Computed values

Formula & Space group & System & Functional & Remark & Result \\
\hline
cubic MgO₂ & - & Cl_O center & r2SCAN with HSE06 band edges & - & zero-phonon line for hole capture in charge state -1 3.39 eV \\
cubic Rb₂PdF₆ & Fm-3m & Liᵢ center & r2SCAN with HSE06 band edges & further charges may be stable; Its formation energy is below zero at every Fermi level, so either the crystal takes up this defect in bulk, or a competing phase that would limit it isn't listed & zero-phonon line for hole capture in charge state 0 2.38 eV; relaxation energy E_rel (hole capture, initial charge 0) 1.43 eV; average vibrational quantum for hole capture by a center of charge 0 43 meV; S (Huang–Rhys, lower bound) for h⁺ capture at q = 0 32.9; classical hole capture barrier (q = 0) 0.16 eV; free-to-bound emission peak (radiative hole capture, initial q = 0) 0.95 eV \\
Ba3Zr2O7 & I4/mmm & Ba vacancy, site 4e at 0 0 0.19 & r2SCAN with HSE06 band edges & - & E_ZPL (electron capture, initial charge -1) 3.65 eV; relaxation energy for electron capture in charge state -1 1.31 eV; mean phonon energy ħω for electron capture at q = -1 46 meV; lower bound on the Huang–Rhys factor S for electron capture in charge state -1 28.2; classical electron capture barrier ΔE_b (initial charge -1) 1.04 eV; PL peak position for radiative electron capture by the -1 charge state 2.34 eV \\
LuNbO4 & P2/c & Co on Nb's site & r2SCAN with HSE06 band edges & further charges may be stable & E_ZPL (electron capture, initial charge -1) 2.56 eV; relaxation energy for electron capture in charge state -1 0.72 eV; mean phonon energy ħω for electron capture at q = -1 69 meV; lower bound on the Huang–Rhys factor S for electron capture in charge state -1 10.5; classical electron capture barrier ΔE_b (initial charge -1) 1.16 eV; PL peak position for radiative electron capture by the -1 charge state 1.83 eV \\
orthorhombic Ca₂VO₄Cl & Pbcm & La_Ca center, Wyckoff position 4d (0.36, 0.53, 0.25) & r2SCAN with HSE06 band edges & further charges may be stable & zero-phonon line for hole capture in charge state 0 3.91 eV; relaxation energy E_rel (hole capture, initial charge 0) 0.72 eV; average vibrational quantum for hole capture by a center of charge 0 78 meV; S (Huang–Rhys, lower bound) for h⁺ capture at q = 0 9.2; classical hole capture barrier (q = 0) 3.56 eV; free-to-bound emission peak (radiative hole capture, initial q = 0) 3.19 eV \\
alpha-quartz GeO₂ & P3₁21 & S_O center & DD-RSH-CAM & further charges may be stable & E_ZPL (electron capture, initial charge +1) 5.36 eV; relaxation energy for electron capture in charge state +1 1.09 eV; mean phonon energy ħω for electron capture at q = +1 66 meV; lower bound on the Huang–Rhys factor S for electron capture in charge state +1 16.7; classical electron capture barrier ΔE_b (initial charge +1) 4.15 eV; PL peak position for radiative electron capture by the +1 charge state 4.26 eV \\
orthorhombic Ba₃ThSe₅S₂ & Imm2 & V_Th center & r2SCAN+rVV10 with HSE06 band edges & further charges may be stable & E_ZPL (electron capture, initial charge -1) 1.28 eV; relaxation energy for electron capture in charge state -1 0.42 eV; mean phonon energy ħω for electron capture at q = -1 34 meV; lower bound on the Huang–Rhys factor S for electron capture in charge state -1 12.5; classical electron capture barrier ΔE_b (initial charge -1) 0.44 eV; PL peak position for radiative electron capture by the -1 charge state 0.86 eV \\
aktashite (Cu₆Hg₃As₄S₁₂) & - & Co_As center, Wyckoff position 9b at (0.17, 0.12, 0.99) & r2SCAN with HSE06 band edges & - & E_ZPL (electron capture, initial charge 0) 0.71 eV; relaxation energy for electron capture in charge state 0 0.13 eV; PL peak position for radiative electron capture by the 0 charge state 0.58 eV; full width at half maximum of the emission band at 300 K for electron capture at charge 0 0.20 eV \\